Calculated properties

KRuO3 (space group R-3) | r2SCAN shifted to the HSE06 gap | calculated E_onset − Eg: 0.02 eV | photon energy at which the direct absorption coefficient reaches 10 μm⁻¹: 2.74 eV | 589 nm absorption coefficient due to k-conserving transitions: 0.00 per μm | ideal PCE at 0.5 μm absorber thickness (direct transitions only): 17.5 %